Calculated properties

hybrid DFT (HSE06) gives Ti2RhNiAg2Al2 (F222, no. 22) (remark: doubtful: it includes the strain energy of another functional's geometry) an energy relative to the P-4m2 ordering of 78.64 meV per atom.